[r2SCAN+D3(BJ)] TiF (titanium(I) fluoride) (#166): lowest optical phonon at the zone centre (negative if imaginary) = 142.6 cm⁻¹
[r2SCAN] RbKUO4 (I4mm): electron density of states mass = 35 m_e, effective density of conduction states at 300 K = 5.3e+21 per cm³, distance to the next conduction band = 0.10 eV, hole mass = 4.2 m_e, hole density of states mass = 3.8 m_e, effective density of valence states at 300 K = 1.9e+20 per cm³
[PET-OMat-S (machine-learned potential)] CrFePt₂ (#119): elastic constant C44 = 156.4 GPa, Poisson's ratio (Hill average) = 0.242, longitudinal speed of sound in a polycrystal = 4.788 km/s, transverse speed of sound in a polycrystal = 2.792 km/s, elastic Debye temperature = 389.3 K
[r2SCAN] CaAg2Zn (Pnma): colour CIELAB (L*) = 88, colour CIELAB (a*) = -1, colour CIELAB (b*) = 6, colour CIELAB (C*) = 6
[r2SCAN] melt-quenched amorphous ZrSiO (atomic ratio Zr:Si:O = 16.7:16.7:66.7), substitutional bismuth impurity at the zirconium site, averaged over sites, EF = E_VBM, chemical potentials from rhombohedral Bi and ω-phase Zr (remark: the same calculation in HSE06 failed its lab check; a learned potential made the glass): formation energy (charge +1) = 7.83 eV, formation energy (charge 0) = 8.50 eV, formation energy (charge -1) = 9.14 eV, formation energy (charge -2) = 13.31 eV
[r2SCAN+U+rVV10 shifted to the HSE06 gap] NiPNO5 (Pmn21): refractive index at 589 nm (along a) = 1.66, refractive index at 589 nm (along b) = 1.98, refractive index at 589 nm (along c) = 1.94
[HISS] Pb₄CdSe₂Te₃ (#160): calculated band gap = 1.16 eV
[LDA] Sn3Si (Imm2): formation energy = 0.11 eV/atom
[r2SCAN] Cs₄AgAuPAs (#8) (remark: doubtful): static dielectric constant = 12.3
[r2SCAN] La₈Co₂In₃ (#31): states at the Fermi level = 0.68 per eV per atom
[r2SCAN] Zr₄Cr₄MnFe₃ (#38): states at the Fermi level per eV per atom of its element (Zr 4d) = 0.64, states at the Fermi level per eV per atom of its element (Cr 3d) = 0.60, states at the Fermi level per eV per atom of its element (Mn 3d) = 0.36, states at the Fermi level per eV per atom of its element (Fe 3d) = 0.46
[r2SCAN] YZr₃C₂S₂ (#156): states at the Fermi level = 0.37 per eV per atom
[MACE-MPA-0 (machine-learned potential)] Ti₄GaO₂S (#187) (remark: doubtful: it relaxed to a cell whose proportions differ from the given one's by over 8%): formation energy = -1.70 eV/atom
[PBEsol] ZrTaW₂Ge₂ (#99) (remark: doubtful: the cell is unstable against strain in DFT): elastic constant C11 = 205.7 GPa, elastic constant C12 = 277.5 GPa, elastic constant C13 = 129.8 GPa, elastic constant C33 = 376.5 GPa, elastic constant C44 = 73.71 GPa
[r2SCAN] a-Fe–W–B (64 at.% Fe, 8 at.% W and 28 at.% B) (remark: a learned potential made the glass): density = 8.59 g/cm³
[r2SCAN+rVV10] Ca9Bi3N2 (P-3m1): states at the Fermi level = 0.23 per eV per atom
[r2SCAN+rVV10] Tl₃ScPu₃S₈ (#166): mean Bader basin volume (Tl) = 30.8 Å³, mean Bader basin volume (Sc) = 10.4 Å³, mean Bader basin volume (Pu) = 19.8 Å³, mean Bader basin volume (S) = 29.6 Å³
[r2SCAN] WFeB (P-62m): states at the Fermi level = 0.36 per eV per atom
[r2SCAN] Zr2Al3C4 (P63/mmc): elastic constant (C11) = 425 GPa, elastic constant (C12) = 115 GPa, elastic constant (C13) = 91.9 GPa, elastic constant (C33) = 368 GPa, elastic constant (C44) = 176 GPa
[r2SCAN+U] RbBe2MoF8 (R-3): energy above hull = 5 meV/atom, density = 3.46 g/cm³
[r2SCAN] FePtCu (#44): elastic constant (C44) = 105 GPa, elastic constant (C55) = 46.5 GPa, elastic constant (C66) = 102 GPa
[r2SCAN] Ta₂CoCu (#139): bulk modulus = 208 GPa
[PBEsol+DMFT] Zn₂GeVP₄ (#82), same cell size and shape as Zn₂GeSiP₄: largest lasting moment of a d shell in the paramagnet = 0.998 μB, largest instantaneous moment of a d shell = 2.009 μB, mass enhancement of the quasiparticles = 2.090
[LDA] SnFBr (#12): volume = 20.4 Å³/atom
[r2SCAN] PdTi3S6 (R-3): interband ε2 (3 eV) = 11, interband ε2 (5 eV) = 7.9
[HSE06] InAl₂GaP₃Sb (#44): density = 3.967 g/cm³, mean distance to the nearest neighbour = 2.429 Å, lattice constant a = 8.109 Å, lattice constant b = 8.139 Å, lattice constant c = 11.50 Å
[PBEsol] Ti₂Nb₂C₃ (#166): calculated band gap = 0.00 eV
[r2SCAN+U] CaMnSiO4 (Cmcm): bulk modulus = 122 GPa
[r2SCAN] Sc₃Ir₂In (#123): unscreened plasma energy of free electrons = 3.78 eV, least unscreened plasma energy over polarisations = 3.48 eV, lowest plasmon = 12.31 eV, plasmonic quality −ε1/ε2 at 633 nm = 0.19, sunlight absorbed by an opaque piece = 44 %, daylight through a 10 nm film = 31 %
[r2SCAN] Ti₂MoCu (#123): plasma frequency = 4.74 eV, rms Fermi velocity = 3.76 ×10⁵ m/s, resistivity times mean free path = 8.60 ×10⁻¹⁶ Ω m², lowest plasma frequency = 4.59 eV, highest plasma frequency = 4.81 eV, resistivity times mean free path along best axis = 8.18 ×10⁻¹⁶ Ω m²
[r2SCAN] SrCuScS₃ (#63): electron mass (along a) = 0.47 m_e, electron mass (along b) = 1.2 m_e, electron mass (along c) = 1.4 m_e
[r2SCAN] TiAs (titanium monoarsenide) (#194): thermal expansion at 300 K (a) = 10.5 ppm/K, thermal expansion at 300 K (b) = 10.5 ppm/K, thermal expansion at 300 K (c) = 7.7 ppm/K